Calculated properties

With DFT (r2SCAN), we obtain for TbYCF2 (P3m1) (remark: 4f levels left out) an energy above hull of 0.0 meV/atom and a density of 6.69 g/cm³.